r²SCAN+U gives NiTeO4 (P2_1/c, #14) an average on-site harmonic force constant for nickel of 199 N/m, an average on-site harmonic force constant for tellurium of 691 N/m and an average on-site harmonic force constant for oxygen of 246 N/m.
r²SCAN+rVV10 gives the (010) Bi4GeS7 surface (Cm, #8) (terminated by Bi4GeS7 over Bi4GeS7) a γ_surf of 0.53 J m-2.
r2SCAN predicts that Sc3HfAs4 (Cmmm, #65) has a modulus of rigidity of 69.2 GPa, a Young modulus of 169 GPa, a Poisson's ratio of 0.22, a D_calc of 6.30 g/cm3, a bulk modulus of elasticity of 102 GPa and a Ranganathan–Ostoja-Starzewski anisotropy index of 0.45.
HSE06 + SOC gives Hf3PN6 (Cmc2_1, #36) a S_undoped(300 K) with DOS scattering of 2 μV/K, a S_undoped(600 K) with DOS scattering of 7 μV/K and a S_undoped(900 K) with DOS scattering of 11 μV/K.
r2SCAN gives Heusler Mn2VAl a cohesive energy E_coh of 4.03 eV per atom.
r²SCAN+U+rVV10 gives CoO2 (C2/m, #12) (at a temperature of 600 K) a wavenumber below which modes carry 50% of the heat in a polycrystal with 100 nm grains of 193 cm^-1 and a wavenumber below which modes carry 90% of the heat in a polycrystal with 100 nm grains of 398 cm^-1.
HSE06 + SOC gives holes in Na5Y4Si4O16F (I-4) (remark: The holes are so heavy that they may hop rather than move in bands, which the calculation assumes) a thermoelectric power at 600 K and a carrier density of 1e+18 cm⁻³ of 836 μV/K, a thermoelectric power at 600 K and a carrier density of 1e+19 cm⁻³ of 638 μV/K, a thermoelectric power at 600 K and a carrier density of 1e+20 cm⁻³ of 440 μV/K and a thermoelectric power at 600 K and a carrier density of 1e+21 cm⁻³ of 243 μV/K.
r²SCAN + SOC predicts that holes in Hg2SnSe4 (I-4) (remark: The undoped crystal's own electrons and holes change the coefficient by 10 μV/K or more up to 10¹⁸ per cm³ at 600 K and up to 10¹⁹ at 900 K, and the second set's often at heavier doping and lower temperature too. Those values, of which some even have their sign reversed, hang on the gap, and on giving electrons and holes the same relaxation time. r2SCAN usually makes a gap too narrow. HSE06 gives these bands a gap of 0.91 eV) has a maximum power factor divided by relaxation time at 300 K with a Seebeck coefficient magnitude of at least 100 μV/K of 7.1 ×10¹⁰ W/(m K² s).
HSE06 + SOC predicts that holes in C6H6N4O3Pb (P-1) has a thermoelectric power at 300 K and a carrier density of 1e+18 cm⁻³ of 711 μV/K, a thermoelectric power at 300 K and a carrier density of 1e+19 cm⁻³ of 513 μV/K, a thermoelectric power at 300 K and a carrier density of 1e+20 cm⁻³ of 315 μV/K and a thermoelectric power at 300 K and a carrier density of 1e+21 cm⁻³ of 116 μV/K.
r2SCAN predicts that Cs3K2NpO6 (C2/m, #12) has an EFG Vzz (K) of 3.59 ×10²¹ V/m², an asymmetry parameter of the electric field gradient at K of 0.17, a magnitude of CQ(K) of 5.23 MHz, a highest pure quadrupole resonance frequency of potassium of 2.63 MHz, an EFG Vzz (Np) of -4.27 ×10²¹ V/m² and an asymmetry parameter of the electric field gradient at Np of 0.33.
r2SCAN predicts that Y2NS (R3m) has a colour parameter L* of 62, a CIE a* of -6, a color parameter b* of 15 and a chroma in the CIE L*a*b* colour space of 16.
r2SCAN gives RbMgRu2O8 (P-3, #147) a V/N of 16.6 Å³ per atom.